First-principles data

According to r²SCAN, ZnPdO2 [P42/mmc] has a density of 6.92 g/cm³, an energy above competing phases of 60 meV/atom and a cohesive energy of 3.86 eV/atom.